r2SCAN meta-GGA predicts that KFeMo$_{2}$O$_{8}$ (potassium iron molybdenum oxide) [#164] (remark: other calculations of this phase find no net moment) has a net moment of 5.00 μB/formula unit. GGA-PBEsol predicts that Mn$_{7}$PtPd$_{6}$ intermetallic [#123] (remark: another spin order may be lower) has a total spin moment per formula unit of 30.65 μB. r2SCAN+D4 predicts that AlSe2O5F [P2/c] has a magnetic moment of 0.00 μB per formula unit. r2SCAN meta-GGA predicts that Sc$_{6}$In$_{2}$N$_{5}$ (scandium indium nitride) [#194] has a net moment of 0.00 μB per formula unit. r2SCAN meta-GGA gives NdGaGe2O7 [P21/c] (remark: 4f moments left out) a total magnetic moment of 0.00 μB per formula unit. PW91 predicts that pyrophanite (MnTiO3) [R-3] has a magnetic moment per formula unit of 0.00 μB. GGA-PBE predicts that Mn3AlC [Pm-3m] (remark: other calculations of this phase find no net moment) has a total spin moment of 3.91 μB per formula unit. WC predicts that Heusler Co2MnGa [Fm-3m] has a total magnetic moment per formula unit of 4.08 μB. HSE06 hybrid DFT predicts that ZnGaGeN3 [Cc] has a magnetic moment of 0.00 μB/formula unit. RPBE gives CoNiIn$_{2}$ intermetallic [#123] (remark: another spin order may be lower) a net moment of 0.76 μB/formula unit. r2SCAN+rVV10 predicts that CdBeTe$_{2}$ (cadmium beryllium telluride) [#122] has a magnetic moment of 0.00 μB/formula unit. r2SCAN meta-GGA gives Ba$_{2}$Mg$_{2}$(PO$_{4}$)$_{2}$(SeO$_{3}$) [#14] a magnetic moment per formula unit of 0.00 μB. HSE06 hybrid DFT predicts that nickel ferrite [#24] has a net magnetic moment of 2.00 μB/formula unit. rVV10+SOC gives chromium sulfide bromide [#59] a net moment per formula unit of 3.00 μB. GGA-PBEsol gives tetragonal Ba122 a total magnetic moment per formula unit of 0.00 μB. LAK predicts that Mn$_{3}$AuZn$_{2}$ intermetallic [#164] (remark: another spin order may be lower) has a total spin moment per formula unit of 11.71 μB. r2SCAN meta-GGA predicts that HfCr$_{2}$N$_{3}$ (hafnium chromium nitride) [#139] (remark: another spin order may be lower) has a total magnetic moment of 5.84 μB per formula unit. r2SCANh predicts that NaCa$_{2}$BiTi$_{4}$O$_{12}$ [#6] has a net magnetic moment per formula unit of 0.00 μB. r2SCAN meta-GGA gives In$_{2}$Hf$_{2}$Nb$_{2}$N$_{3}$ (indium hafnium niobium nitride) [#166] a net moment of 0.00 μB per formula unit. HSE06 hybrid DFT gives Fe$_{8}$Co$_{2}$SnGe (iron cobalt tin germanide) [#139] (remark: another spin order may be lower) a magnetic moment of 27.41 μB per formula unit. r2SCAN+rVV10 gives CsMg$_{2}$BiH$_{2}$ (cesium magnesium bismuth hydride) [#164] a total spin moment per formula unit of 0.00 μB. r2SCAN+rVV10 predicts that RbNdS$_{2}$ (rubidium neodymium sulfide) [#166] (remark: 4f moments left out) has a magnetic moment of 0.00 μB/formula unit. r2SCAN+rVV10 predicts that sodium hexafluorobismuthate [#148] has a net moment of 0.00 μB per formula unit. r2SCAN meta-GGA predicts that beta-magnesium sulfate has a magnetic moment of 0.00 μB/formula unit. rVV10 gives CdNiCl$_{4}$ (cadmium nickel chloride) [#12] (remark: other calculations of this phase find no net moment) a net magnetic moment of 2.00 μB per formula unit. r2SCAN meta-GGA predicts that Mn$_{2}$Pt$_{5}$Al intermetallic [#55] has a net magnetic moment of 0.00 μB/formula unit. DFT-LDA gives ScCrGa2 [P4/mmm] (remark: not the ground state) a total spin moment of 2.45 μB per formula unit. HSEsol predicts that YBS3 [Pna21] has a magnetic moment of 0.00 μB per formula unit. r2SCAN meta-GGA predicts that Lu$_{2}$Pt$_{2}$Cu intermetallic [#127] has a net moment of 0.00 μB/formula unit. r2SCAN meta-GGA predicts that KPbNbTcO6 [P4mm] has a magnetic moment of 0.00 μB per formula unit. r2SCAN meta-GGA predicts that MnV$_{3}$P$_{2}$ (manganese vanadium phosphide) [#107] (remark: another spin order may be lower) has a net moment of 3.95 μB/formula unit. r2SCAN+rVV10 predicts that Lu$_{3}$GaSe$_{2}$ (lutetium gallium selenide) [#71] has a net magnetic moment of 0.00 μB/formula unit.